First-principles data

Within HSE06, K3PtO2 (space group Pnnm) is found to have a calculated smallest direct band-gap energy E_g,dir of 1.76 eV.
Y2Ba3O6 (space group I4/mmm) was studied in r2SCAN0, where its calculated smallest direct band-gap energy E_g,dir equals 4.91 eV, its crystal density equals 5.61 g/cm^3 and its energy relative to the most stable decomposition products equals 55 meV atom⁻¹.
Within GW (G0W0 from r2SCAN), Li3VO4·8H2O (space group P1) is found to have a calculated smallest direct band-gap energy E_g,dir of 7.30 eV, a Z factor at the valence band edge of 0.77 and a quasiparticle residue at the bottom of the conduction band of 0.76.
CeCN2Br (space group P21/m) was studied in HSE06, where its calculated smallest direct band-gap energy E_g,dir equals 4.24 eV.
Within HSE06, KTaP4O13 (space group P212121) is found to have a calculated smallest direct band-gap energy E_g,dir of 5.47 eV, a calculated SOC-corrected band gap of 5.38 eV and a calculated direct gap E_g,dir with spin-orbit coupling included of 5.38 eV.
Within HSE06, Sr2Ga2F10·H2O (space group Cmce) is found to have a calculated smallest direct band-gap energy E_g,dir of 8.14 eV and a calculated SOC-corrected band gap of 8.14 eV.
Within HSE06, Lu2CAt2 (space group P-3m1) is found to have a calculated smallest direct band-gap energy E_g,dir of 1.74 eV and a calculated SOC-corrected band gap of 0.00 eV.
Within HSE06, Mo4ThRb4O16 (space group C2/c) is found to have a calculated smallest direct band-gap energy E_g,dir of 5.15 eV, a calculated SOC-corrected band gap of 5.15 eV and a calculated direct gap E_g,dir with spin-orbit coupling included of 5.15 eV.
GaMgRbF6 (space group Imma) was studied in HSE06, where its calculated smallest direct band-gap energy E_g,dir equals 8.10 eV and its calculated SOC-corrected band gap equals 7.97 eV.
Within HSE06, ZnSr2Sb2 (space group Cmc21) is found to have a calculated smallest direct band-gap energy E_g,dir of 1.09 eV, a calculated SOC-corrected band gap of 0.75 eV and a calculated direct gap E_g,dir with spin-orbit coupling included of 0.90 eV.
Within HSE06, PtHF6 (space group C2/m) is found to have a calculated smallest direct band-gap energy E_g,dir of 2.09 eV.
Within HSE06, Al2CaSi2O8 (space group P-3c1) is found to have a calculated smallest direct band-gap energy E_g,dir of 6.64 eV and a calculated SOC-corrected band gap of 6.64 eV.
Within HSE06, K2TiBr4Cl2 (space group C2/m) is found to have a calculated smallest direct band-gap energy E_g,dir of 2.67 eV and a calculated SOC-corrected band gap of 2.60 eV.
Tm2S3 (space group P21/m) was studied in r2SCAN (remark: 4f levels left out), where its calculated smallest direct band-gap energy E_g,dir equals 1.50 eV.
Within HSE06, ordered MgTe0.5Se0.5 (space group I-42d) is found to have a calculated smallest direct band-gap energy E_g,dir of 3.27 eV.
Within HSE06, UCaLi2Se4 (space group P2/m) is found to have a calculated smallest direct band-gap energy E_g,dir of 2.51 eV.
Within HSE06, C11H17ClO3Pd (space group P-1) is found to have a calculated smallest direct band-gap energy E_g,dir of 3.61 eV and a calculated SOC-corrected band gap of 3.61 eV.
Within r2SCAN, Ba2(HF2)(PF6)F2 (space group P-1) is found to have a calculated smallest direct band-gap energy E_g,dir of 7.10 eV.
CsSrN9 (space group C2/c) was studied in HSE06, where its calculated smallest direct band-gap energy E_g,dir equals 5.19 eV and its calculated SOC-corrected band gap equals 5.10 eV.
Within HSE06, FeEu2H6 (space group Fm-3m) is found to have a calculated smallest direct band-gap energy E_g,dir of 2.19 eV.
Sn4CaTe5 (space group R-3m) was studied in HSE06, where its calculated smallest direct band-gap energy E_g,dir equals 0.57 eV.
PdBr2 (space group P21/c) was studied in HSE06, where its calculated smallest direct band-gap energy E_g,dir equals 2.29 eV.
antifluorite Na2Se (r2SCAN+rVV10 optimized structure) was studied in B3LYP, where its calculated smallest direct band-gap energy E_g,dir equals 3.46 eV.
Within HSE06, BeKCsBr4 (space group P21/m) is found to have a calculated smallest direct band-gap energy E_g,dir of 5.94 eV and a calculated SOC-corrected band gap of 5.86 eV.